Calculated properties

compound  space group  theory  remark  result
InSbSe3  Cmc2_1  rVV10  -  volume of the unit cell 558.3 Å³; number of formula units Z 4
Na2IrO3  C2/m  vdW-DF3-opt2  -  conventional cell volume 271.7 Å³; number of formula units Z 4; volume per atom 11.32 Å³
NbMnNiAl  F-43m  GGA-PBEsol  -  unit-cell volume (Z = 4) 207.5 Å³
Be4CdSnS6  P2/m  PET-OMat-S (machine-learned potential)  doubtful: it relaxed to a cell whose proportions differ from the given one's by over 8%  cell volume V 199.0 Å³; number of formula units Z 1
RbMoReAs2  P-6m2  r²SCAN  -  unit cell volume (Z = 3) 437.4 Å³
Sr2PdPtZn  Imm2  r²SCAN  -  cell volume V (Z = 2) 236.7 Å³; volume per atom 23.67 Å³
In2NbO5  Pc  r²SCAN  -  unit cell volume (Z = 8) 874.2 Å³
Ac3La  Pm-3m  GGA-PBEsol  -  unit cell volume 159.8 Å³; number of atoms in the cell 4
Hg5S3Te2  R3m  PET-OMat-S (machine-learned potential)  -  unit cell volume (hexagonal axes) 926.0 Å³; number of formula units Z 3; volume per atom 30.87 Å³
Zr3InS  Cmcm  r²SCAN  -  cell volume (Z = 4) 422.6 Å³; volume per atom 21.13 Å³
2H-YCuO2  P63/mmc  TM  -  volume of the conventional unit cell (8 atoms) 122.6 Å³
Ag3HgBr2F6  C2/m  r²SCAN  -  volume of the unit cell 463.7 Å³; number of atoms in the cell 24
HfTi4N5  R-3m  GFN1-xTB (tight binding)  -  cell volume (hexagonal axes, 30 atoms) 280.8 Å³
InSe  I4/mcm  GGA-PBEsol  -  cell volume 423.1 Å³; number of atoms in the cell 16
Ir3Pd3Ge2Si  Amm2  OFR2  -  volume of the conventional unit cell (Z = 2) 262.2 Å³; volume per atom 14.57 Å³
Al3P2As  P3m1  LDA  -  volume of the conventional unit cell (Z = 1) 125.0 Å³; volume per atom 20.83 Å³